Computed values

MACE-MPA-0 (machine-learned potential) predicts that VNbCN (P4/nmm, #129) (remark: doubtful: it relaxed to a cell whose proportions differ from the given one's by over 8%) has a lowest optical phonon at the zone centre (negative if imaginary) of -171.7 cm⁻¹.

HSE gives Rb$_2$YBiS$_4$ (P2/m, #10) (at 4 GPa) a lowest optical phonon at the zone centre (negative if imaginary) of 57.23 cm⁻¹.

r²SCAN gives HfTaC$_2$ (I4$_1$/amd, #141) a ratio of the second-greatest to the greatest of the three principal plasma energies of 1, a share of sunlight that a flat surface absorbs of 44 %, a transmittance of daylight through a film 10 nm thick of 59 %, a plasmonic quality −ε1/ε2 at 633 nm of 0.09, a reflectance at 633 nm of 34 % and a contrast of the reflectance between polarisations at 633 nm of 10 points.

r2SCAN with HSE06 band edges predicts that phosphorus on the silicon site in Zn$_2$Si$_2$SbAs$_3$ (C2, #5) has a zero phonon line (hole capture at charge 0) of 0.98 eV, a relaxation energy (hole capture at charge 0) of 0.20 eV, a mean phonon energy (hole capture at charge 0) of 23 meV, a lower bound on the Huang Rhys factor (hole capture at charge 0) of 8.7, a classical barrier to nonradiative capture (hole capture at charge 0) of 0.79 eV and an emission peak if radiative (hole capture at charge 0) of 0.79 eV.

AMSET without the carriers' screening of phonons (r2SCAN's bands fitted to HSE06's, with spin-orbit coupling) predicts that BaCaSn (Pnma, #62) (temperature: 300, bands: hse06, carriers: electrons, doping: 19) has a mobility of electrons at 300 K by AMSET of 105 cm²/(V s), a mobility of electrons at 300 K by AMSET along the second-best axis of 58 cm²/(V s), a share of polar phonons in the pure crystal's scattering of electrons at 300 K of 97 %, a rate at which polar phonons scatter electrons in the pure crystal at 300 K of 52.9 per ps, a mobility with 10¹⁹ electrons per cm³ at 300 K by AMSET of 90 cm²/(V s) and a conductivity with 10¹⁹ electrons per cm³ at 300 K by AMSET of 144 S/cm.

Boltzmann equation in PBEsol gives Sn$_5$Te$_6$ (C2/m, #12) (temperature: 300) a mean width of the phonons, as a share of their frequency, at 300 K by the Boltzmann equation in PBEsol of 2.94 %.

HSE predicts that AuAg2Zn (P4/mmm) has a computed band gap of 0.00 eV.

HSE gives RuBrCl$_3$ (C2/m, #12) a computed band gap of 1.92 eV.

r²SCAN predicts that CrAu8Al2 (C2/m) has a field gradient Vzz (Cr) of -1.17 ×10²¹ V/m², a field gradient's asymmetry (Cr) of 0.00, a quadrupole coupling size (Cr) of 4.23 MHz, a highest NQR line (Cr) of 2.12 MHz, a field gradient Vzz (Al) of 1.28 ×10²¹ V/m² and a field gradient's asymmetry (Al) of 0.29.

r2SCAN+rVV10 predicts that MgNb$_2$Ni$_3$ (P4/mmm, #123) has a density of states within about 0.2 eV of the Fermi level of 0.680 states/eV per atom.

HSE predicts that the (110) surface of Ru2Ni2Cu (I4/mmm) (5.5 Å film) has a work function of 4.65 eV.

r2SCAN+rVV10 gives CuC$_4$N$_2$H$_4$Cl$_2$ (C2/m, #12) a rms displacement at 298 K (N, a) of 0.133 Å, a rms displacement at 298 K (N, b) of 0.086 Å, a rms displacement at 298 K (N, c) of 0.145 Å, a rms displacement at 298 K (H, a) of 0.162 Å, a rms displacement at 298 K (H, b) of 0.157 Å and a rms displacement at 298 K (H, c) of 0.256 Å.

GGA-PBEsol predicts that lithium pertechnetate (Cmcm, #63) (on the lattice of LiMnO4) has a median energy of the optical transitions of 6.219 eV.

r²SCAN gives Sc$_2$ZrAgO (P4/mmm, #123) a bulk modulus of 124 GPa.

r2SCAN+rVV10 predicts that BaPtTe$_2$ (Cmcm, #63) has a density of 7.33 g/cm³, an energy above competing phases of 188 meV/atom and a cohesive energy of 4.39 eV/atom.

r2SCAN+rVV10 predicts that La$_4$Sb$_3$Te (I4/mmm, #139) has a states at the Fermi level of 0.29 per eV per atom.